DFT results

We ran r2SCAN on CrMnN₂ in I4̄2d and found that its E above hull is 98 meV per atom, its cohesive energy (E_coh) is 4.70 eV per atom, its DOS at E_F is 0.14 per eV per atom, its unrenormalized Sommerfeld coefficient γ_0 is 1.28 mJ/(mol K²) and its mass density is 5.07 g/cm^3.